Q: What does r2SCAN with spin–orbit coupling give for electrons in lanarkite (monobasic lead sulfate)?
A: The Seebeck coefficient at 600 K (doping 1e+18 per cm³) is -554 μV/K, the Seebeck coefficient at 600 K (doping 1e+19 per cm³) is -357 μV/K, the Seebeck coefficient at 600 K (doping 1e+20 per cm³) is -172 μV/K and the Seebeck coefficient at 600 K (doping 1e+21 per cm³) is -48 μV/K.

Task: estimate the HSE06 with spin–orbit coupling result for electrons in CaSn(PO4)2 (C2/m, #12).
Answer: Seebeck coefficient at 600 K (doping 1e+18 per cm³) -535 μV/K, Seebeck coefficient at 600 K (doping 1e+19 per cm³) -338 μV/K, Seebeck coefficient at 600 K (doping 1e+20 per cm³) -158 μV/K and Seebeck coefficient at 600 K (doping 1e+21 per cm³) -57 μV/K